| Compound | Case | Functional | Computed band gap [eV] |
|---|---|---|---|
| cubic potassium hexachlorostannate(IV) | under uniaxial strain of +2% in the [111] direction, other dimensions fixed | PBEsol+D3 | 2.32 |